GGA-PBEsol gives CdGaAsSe [R3m] (on the lattice of CdInAsSe) a softest optical mode frequency at q = 0 (negative if unstable) of 49.59 cm⁻¹.